DFT results

With r²SCAN, we obtain for LiCaRuF6 [#163] an energy above the convex hull of 36 meV/atom, a cohesive energy per atom of 4.64 eV per atom and a volumetric mass density of 3.80 g/cm^3.
With r2SCAN with HSE06 band edges, we obtain for a Sb antisite on the Mg site in Mg4Sb2O9 [#165] (4d position, fractional coordinates 1/3, 2/3, 0.02, growth conditions that best promote this defect) (remark: further charges may be stable) a formation energy ΔE_f with the Fermi level at the center of the bandgap of 0.31 eV.